compound  space group  case  functional  result
monoclinic Na₃NpSc₂Se₆  C2/m, monoclinic  -  HSE06  theoretical lowest direct bandgap 1.81 eV
hexagonal BaCa₂In₆O₁₂  P6̄, hexagonal  -  r²SCAN  closest In–O contact distance 2.13 angstrom; closest Ca–O contact distance 2.38 angstrom; closest Ba–O contact distance 2.70 angstrom
monoclinic BaCaGeS₄  P2₁/m, monoclinic  -  HSE06  theoretical maximum bandgap in the neighbourhood of the Fermi energy 3.579 eV; theoretical electronic gap between occupied and empty levels 3.579 eV
epsilon-Cu₃Sn(010) surface  Pmmn, orthorhombic  CuSn termination above 2 Cu and, on the other side, 2 Cu termination above CuSn  r²SCAN  mean specific surface energy 1.15 J/m^2; half the trace of the mean surface stress tensor (tensile positive) 0.7 N/m